Computed values

crystal  symmetry  method  remark  result
Ga$_4$N$_3$As  #156  SevenNet-l3i5 (machine-learned potential)  doubtful: it relaxed to a cell whose proportions differ from the given one's by over 8%  volume of the conventional unit cell (Z = 1) 109.4 Å³; volume per atom 13.68 Å³
KTlH$_2$Cl$_4$  #97  hybrid DFT (HSE06)  -  volume of the conventional unit cell 403.4 Å³; number of atoms in the cell 16; volume per atom 25.21 Å³